At the r2SCAN+SOC level, SnCdAg2Te3S (space group Cm) (remark: The undoped crystal's own electrons and holes change the coefficient by 10 μV/K or more up to 10¹⁸ per cm³ at 300 K, up to 10¹⁹ at 600 K and up to 10²⁰ at 900 K, and the second set's often at heavier doping and lower temperature too. Those values, of which some even have their sign reversed, hang on the gap, and on giving electrons and holes the same relaxation time. r2SCAN usually makes a gap too narrow. HSE06 gives these bands a gap of 0.57 eV) shows an intrinsic σ/τ at 300 K of 0.026 ×10¹⁸ per Ω m s, an intrinsic σ/τ at 600 K of 0.39 ×10¹⁸ per Ω m s and an intrinsic σ/τ at 900 K of 1.3 ×10¹⁸ per Ω m s.
According to r2SCAN+SOC, BaYCuSe3 (space group Cmcm) (remark: The undoped crystal's own electrons and holes change the coefficient by 10 μV/K or more up to 10¹⁸ per cm³ at 900 K, and the second set's often at heavier doping and lower temperature too. Those values hang on the gap, and on giving electrons and holes the same relaxation time. r2SCAN usually makes a gap too narrow. HSE06 gives these bands a gap of 1.68 eV) has an intrinsic σ/τ at 600 K of 4.4e-05 ×10¹⁸ per Ω m s and an intrinsic σ/τ at 900 K of 0.0038 ×10¹⁸ per Ω m s.
According to r2SCAN+SOC, SmMgGa (space group P-62m) (remark: The undoped crystal's own electrons and holes change the coefficient by 10 μV/K or more up to 10²⁰ per cm³ at 300 K, up to 10²¹ at 600 K and up to 10²¹ at 900 K, and the second set's often at heavier doping and lower temperature too. Those values, of which some even have their sign reversed, hang on the overlap, and on giving electrons and holes the same relaxation time. r2SCAN can close a real gap. In the DFT code and without spin-orbit coupling, HSE06 gives these bands no gap) has an intrinsic a-axis conductivity per unit relaxation time (σ_a/τ) at T = 300 K of 18 ×10¹⁸ per Ω m s, an intrinsic a-axis conductivity per unit relaxation time (σ_a/τ) at T = 600 K of 20 ×10¹⁸ per Ω m s, an intrinsic a-axis conductivity per unit relaxation time (σ_a/τ) at T = 900 K of 24 ×10¹⁸ per Ω m s, an intrinsic σ/τ along c at 300 K of 57 ×10¹⁸ per Ω m s, an intrinsic σ/τ along c at 600 K of 59 ×10¹⁸ per Ω m s and an intrinsic σ/τ along c at 900 K of 66 ×10¹⁸ per Ω m s.
According to r2SCAN+SOC, η-Ni3Ti (remark: The undoped crystal's own electrons and holes change the coefficient by 10 μV/K or more up to 10²¹ per cm³ at 300 K, up to 10²¹ at 600 K and up to 10²¹ at 900 K, and the second set's often at heavier doping and lower temperature too. Those values, of which some even have their sign reversed, hang on the overlap, and on giving electrons and holes the same relaxation time) has an intrinsic a-axis conductivity per unit relaxation time (σ_a/τ) at T = 300 K of 70 ×10¹⁸ per Ω m s, an intrinsic a-axis conductivity per unit relaxation time (σ_a/τ) at T = 600 K of 73 ×10¹⁸ per Ω m s, an intrinsic a-axis conductivity per unit relaxation time (σ_a/τ) at T = 900 K of 77 ×10¹⁸ per Ω m s, an intrinsic σ/τ along c at 300 K of 97 ×10¹⁸ per Ω m s, an intrinsic σ/τ along c at 600 K of 97 ×10¹⁸ per Ω m s and an intrinsic σ/τ along c at 900 K of 98 ×10¹⁸ per Ω m s.